In₄P₂AsSb (space group P3m1) by DFT (PBEsol) -> volume of the unit cell 226.1 Å³, number of formula units Z 1, volume per atom 28.26 Å³
cubic perovskite BaFeO₃ by TM -> unit cell volume (Z = 1) 60.20 Å³
Zr₅Sb (space group Cmmm) by r2SCAN meta-GGA -> unit cell volume (Z = 2) 272.0 Å³
MgCu₂PbTe₄ (space group I-4) by DFT (PBE) -> volume of the unit cell 507.5 Å³, number of atoms in the cell 16, volume per atom 31.72 Å³
Cs₄PdPb₄Te (space group C2/m) by r2SCAN+rVV10 -> volume of the unit cell 1681 Å³, number of atoms in the cell 40
Ta₂RhCo (space group Pmmm) by PET-OMat-S (machine-learned potential) -> unit cell volume 60.37 Å³, number of atoms in the cell 4
AlBiTe (space group Pnma) by PET-OMat-S (machine-learned potential) -> unit-cell volume (Z = 4) 405.4 Å³
In₅Bi₃ (space group I4/mcm) by DFT (PBE) -> unit cell volume (32 atoms) 946.6 Å³, volume per atom 29.58 Å³
LiNbIrAl (space group F-43m) by DFT-LDA -> unit cell volume 223.8 Å³, number of atoms in the cell 16, volume per atom 13.99 Å³
Nb₃Ni₉Al₄ (space group Pm-3m) by DFT (PBE) -> unit cell volume (Z = 1) 208.5 Å³
Zn₆HfO₈ (space group Fm-3m) by DFT (PBEsol) -> unit-cell volume (Z = 4) 640.2 Å³
Cd₅S₃Se₂ (space group Immm) by DFT (PBEsol) -> unit cell volume 412.5 Å³, number of atoms in the cell 20
sodium oxide (Na₂O) (space group Pn-3m) by revPBE+D3(BJ) -> unit cell volume (6 atoms) 126.0 Å³
zincblende gallium arsenide by PBE+D3 -> cell volume V 182.7 Å³, number of atoms in the cell 8, volume per atom 22.84 Å³
HfAl₂Ge (space group I-4m2) by r2SCAN meta-GGA -> unit-cell volume 133.8 Å³, number of atoms in the cell 8
HfMo3S8 (space group P-6m2) by GFN1-xTB (tight binding) (remark: doubtful: it relaxed to a cell whose proportions differ from the given one's by over 8%) -> unit cell volume (Z = 1) 224.7 Å³
Hf2TiNbGa2 (space group Pmc21) by r2SCAN meta-GGA -> volume of the unit cell 220.4 Å³, number of atoms in the cell 12
MgH2WO5 (space group P-1) by DFT (PBEsol) -> volume of the unit cell (18 atoms) 213.6 Å³, volume per atom 11.87 Å³
TiNb₂Ru₄Al (space group R-3m) by r2SCAN+D3(BJ)-ATM -> unit-cell volume (hexagonal axes) 353.2 Å³, number of formula units Z 3
Nb₂CN (space group P4/mmm) by r2SCAN meta-GGA -> unit cell volume (Z = 1) 43.94 Å³
MnAl2Ge (space group P63/mmc) by DFT (PBEsol) -> volume of the conventional unit cell (8 atoms) 113.8 Å³, volume per atom 14.23 Å³
WNbRh₃Al₇ (space group P312) by DFT (PBE) -> cell volume V (12 atoms) 183.1 Å³
Hf₂SSe₂Te (space group P3m1) by PBE+D3(BJ) -> unit cell volume (6 atoms) 147.7 Å³, volume per atom 24.62 Å³
AlB2-type titanium diboride by WC -> unit cell volume 25.22 Å³, number of atoms in the cell 3